Computed values

| compound | symmetry | case | functional | remark | result |
|---|---|---|---|---|---|
| PtS2 on Mo0.25W0.75S2 | - | - | HSE06 with r2SCAN's spin-orbit shift | - | calculated lower sheet's gap 2.05 eV; calculated upper sheet's gap 2.62 eV |
| Y3Ru3Zn | Cmcm, orthorhombic | - | r2SCAN | - | interband ε2 (0.5 eV) 57; interband ε2 (0.75 eV) 40; interband ε2 (1 eV) 38; interband ε2 (1.25 eV) 34; interband ε2 (1.5 eV) 27; interband ε2 (2 eV) 23 |
| SrPt4Sb6 | C2/c, monoclinic | - | r2SCAN | - | density 9.831 g/cm³; mean distance to the nearest neighbour 2.677 Å; lattice constant a 9.283 Å; lattice constant b 8.963 Å; lattice constant c 12.98 Å; β of the conventional cell 91.42 ° |
| Sr2NiBr6 | P21/c | - | r2SCAN+U+rVV10 | - | net moment 0.00 μB per atom |
| BaSi7P10 | P1 | - | SCAN | doubtful: it includes the strain energy of another functional's geometry | energy of formation -0.37 eV per atom |
| Mg2AgAl | Amm2 | - | r2SCAN | - | field gradient Vzz (Ag) 3.87 ×10²¹ V/m²; field gradient's asymmetry (Ag) 0.95; field gradient Vzz (Al) 2.17 ×10²¹ V/m²; field gradient's asymmetry (Al) 0.27; quadrupole coupling size (Al) 7.70 MHz; highest NQR line (Al) 2.28 MHz |
| Pt8Te | I4/mmm, tetragonal | (310) surface plane | r2SCAN+rVV10 | - | surface energy 1.43 J/m² |
| LuCuGa2 | Cmcm, orthorhombic | - | r2SCAN | - | quadrupole coupling size (Cu) 6.68 MHz; highest NQR line (Cu) 3.80 MHz; field gradient Vzz (Ga) 4.36 ×10²¹ V/m²; field gradient's asymmetry (Ga) 0.05; quadrupole coupling size (Ga) 18.0 MHz; highest NQR line (Ga) 9.01 MHz |
| Ta2W | C2/m | Nb substituting for W, 1 in 12 | HSE06 | - | density of states within about 0.4 eV of the Fermi level 0.817 states/eV per atom |
| Ti6NS2 | C2/m | - | r2SCAN | - | width of hyperbolic range 0.00 eV; mean interband ε2 from 800 to 2500 nm 46 |
| ordered Mg0.75Cd0.25Cl2 | R-3m, rhombohedral | - | r2SCAN+rVV10 | - | nearest neighbours (Mg–Cl) 2.51 Å; nearest neighbours (Cd–Cl) 2.61 Å |
| pyrochlore Mn2In2O7 | - | (110) surface plane, terminated by half a plane of MnIn over 2 O, from the bulk band edges | HSE06 | - | surface electron affinity 4.19 eV |
| GaCl2I | C2/m | - | rVV10 | without LO-TO splitting | top optical phonon 382 cm⁻¹ |
| La6Mg5Be7P6N24 | P1, triclinic | - | r2SCAN+U, at the ground state's structure | - | estimated depth of Ce³⁺'s 5d level below the conduction band 0.39 eV |
| Ge | - | Mn migration by the interstitial mechanism, diamond-cubic, charge +2, unpaired electrons: 5 | r2SCAN | - | migration barrier (in all three dimensions) 0.50 eV |
| Y2RhCu | P4/mmm | - | r2SCAN | - | mean interband ε2 from 800 to 2500 nm 19 |
| delta′-strontium metasilicate | - | Li_Sr, 4e Wyckoff site, (x, y, z) = (0.22, 0.1, 0.13) | HSE06 | further charges may be stable | transition level above valence band (+1/0) 0.50 eV; transition level below conduction band (+1/0) 6.01 eV; transition level above valence band (0/-1) 0.83 eV; transition level below conduction band (0/-1) 5.68 eV |
| CaCuSF | P4/nmm, tetragonal | - | HSE06 | - | calculated least direct gap 2.90 eV; calculated band gap with spin-orbit coupling 2.88 eV |
| C16H14CuIN2S3 | P-1, triclinic | - | r2SCAN+rVV10 | - | energy of formation 0.01 eV per atom |
| Sn(SCN)F | Pnma, orthorhombic | conduction electrons | r2SCAN with spin–orbit coupling | - | highest power factor over relaxation time (300 K) 20 ×10¹⁰ W/(m K² s); highest power factor over relaxation time (600 K) 35 ×10¹⁰ W/(m K² s); highest power factor over relaxation time (900 K) 49 ×10¹⁰ W/(m K² s) |
| Ir2CuGe | Fm-3m, cubic | - | r2SCAN | - | states at the Fermi level per eV per atom of its element (Ir 5d) 0.38; states at the Fermi level per eV per atom of its element (Cu 3d) 0.17; states at the Fermi level per eV per atom of its element (Ge 4s) 0.036; states at the Fermi level per eV per atom of its element (Ge 4p) 0.085 |
| ordered Ba0.5Sr0.5InGe | P-3m1, trigonal | - | r2SCAN | - | volume 30.2 Å³ per atom |
| LaPt3Cu2 | P6/mmm, hexagonal | - | r2SCAN | - | unscreened plasma energy of free electrons 4.42 eV; least unscreened plasma energy over polarisations 3.94 eV; plasmonic quality −ε1/ε2 at 633 nm 0.18; sunlight absorbed by an opaque piece 40 %; daylight through a 10 nm film 21 %; width of hyperbolic range 0.00 eV |
| CaY2Al6 | P6/mmm, hexagonal | - | r2SCAN | - | resistivity times mean free path along worst axis 19.9 ×10⁻¹⁶ Ω m² |